With hybrid DFT (HSE06), we obtain for BaCu8In7O15F (Cm) a conventional cell volume (64 atoms) of 928.6 Å³.